compound & space group & functional & energy above hull [meV/atom] & cohesive energy [eV/atom] & states at Fermi level [per eV per atom] & unenhanced Sommerfeld coefficient [mJ/(mol K²)] & density [g/cm³] \\
\hline
Ti4Pd5Ag & #123 & r2SCAN meta-GGA & 47 & 4.69 & 0.83 & 19.6 & 8.85 \\